Simulation summary

1. Fm-3m BaF2(110) on P21/m ZrS3(001): r2SCAN+rVV10 with HSE06 band edges valence offset (film less substrate) -1.67 eV, conduction offset (film less substrate) 5.20 eV
2. sodium aluminum fluoride Na2AlF5 [C2/m, monoclinic]: GGA-PBEsol (remark: doubtful: it relaxed to a cell whose proportions differ from the given one's by over 8%) calculated band gap 6.40 eV
3. Ba2(BO3)Br [P-3m1, trigonal], H_i defect, in the growth limit that most favours this defect: r2SCAN with HSE06 band edges formation energy with Fermi level in mid gap 1.38 eV
4. ordered CsYbSb0.5P0.5 [P4mm, tetragonal]: r2SCAN+rVV10 absorption of a small sphere in water (400 to 700 nm) 5.1 μm²/μm³, absorption of a small sphere in water (700 to 1350 nm) 5.3 μm²/μm³
5. intermetallic Sc2OsTl [P4/mmm, tetragonal]: r²SCAN mean Bader basin volume (Sc) 11.1 Å³, mean Bader basin volume (Os) 27.1 Å³, mean Bader basin volume (Tl) 29.7 Å³
6. h-boron nitride [P63/mmc, hexagonal], Be_B-V_B pair: HSE (remark: Be_B–v_B(0) can rearrange into a lower defect; Be_B–v_B(0) has rearranged away from the named sites; Be_B–v_B can rearrange into a lower defect) transition level above valence band (0/-1) 1.84 eV, transition level below conduction band (0/-1) 3.71 eV
7. lanthanum manganese zinc carbide La2MnZnC [P4/mmm, tetragonal]: r²SCAN bulk modulus 70 GPa
8. C6H4F4Br2P2 [P-1, triclinic], P = 4.5 GPa: HSE06+BSE binding energy of the lowest direct exciton 1.025 eV, energy of the lowest bright exciton 2.595 eV